Calculated properties

| compound | symmetry | system | method | remark | result |
|---|---|---|---|---|---|
| monoclinic Sr2ZnRuO6(20-1) surface | C2/m, no. 12 | outermost layer SrO2, subsurface O and, on the other side, outermost layer Zn, subsurface SrO2 | r2SCAN meta-GGA | - | mean E_surf 1.12 J m-2; average tensile surface stress (τ11 + τ22)/2 -0.7 N/m |
| tetragonal Sr2ZnIn | P4/mmm, no. 123 | - | r2SCAN meta-GGA | - | Zn 3d orbital occupancy per atom 10; occupied Zn 3d band centre relative to EF -7.17 eV; In 5s orbital occupancy per atom 1.7; occupied In 5s band centre relative to EF -5.08 eV; In 5p orbital occupancy per atom 3.2; occupied In 5p band centre relative to EF -1.00 eV |
| monoclinic Zr2TiNi2Pd2As4 | Pm, no. 6 | - | r2SCAN meta-GGA | - | enthalpy of formation -0.82 eV atom⁻¹ |
| BaNd2PtO5 | P4/mbm | - | r2SCAN meta-GGA | - | average self-force constant of Ba 71 N/m; average self-force constant of Nd 216 N/m; average self-force constant of Pt 431 N/m; average self-force constant of O 165 N/m |
| lacunar spinel AlMo4S8(311) surface | F-43m, no. 216 | outermost layer Mo (out of AlMo), subsurface 2 S and Mo and, on the other side, outermost layer S, subsurface S, Al (out of AlMo) and 2 Mo | r2SCAN meta-GGA | - | mean E_surf 0.75 J m-2; average tensile surface stress (τ11 + τ22)/2 0.4 N/m |
| α-aluminium oxide | R-3c, no. 167 | Ge_{Al}-Ti_{Al} | HSE06 hybrid DFT | some electrons of Ge_Al(-3) may be the host's own | binding energy of the complex (positive if bound) for n-type limit, EF = Ec -0.44 eV |
| cubic MgNbRuIr | F-43m, no. 216 | - | r2SCAN meta-GGA | - | Drude plasma energy ħΩ_p 1.12 eV; RMS Fermi velocity 5.78 ×10⁵ m/s; ρ·λ 246 ×10⁻¹⁶ Ω m² |
| tetragonal RhPt12Ga3 | P4/mmm, no. 123 | - | r2SCAN meta-GGA | - | abs(m_spin) on Rh (SOC) 0.77 μB; total spin moment M_spin with spin–orbit coupling (SOC) 1.56 μB per formula unit |